| Crystal | Symmetry | Theory | Unit cell volume (20 atoms) [Å³] | Volume per atom [Å³] |
|---|---|---|---|---|
| orthorhombic Al3 As3 In2 P2 | Imm2 | PET-OMat-S (machine-learned potential) | 492.0 | 24.60 |